Calculations on monoclinic Ga2Al2AsPSb2 in No. 6 with GGA-PBE yield a unit-cell volume of 208.7 Å³ and a number of atoms in the cell of 8.